First-principles data

formula, symmetry, theory, thermoelectric power of the undoped crystal along its least conducting principal axis at 300 K [uV/K], thermoelectric power of the undoped crystal along its least conducting principal axis at 600 K [uV/K], thermoelectric power of the undoped crystal along its least conducting principal axis at 900 K [uV/K]
Re2Th2Si2C, No. 12, HSE06+SOC, 15, 35, 53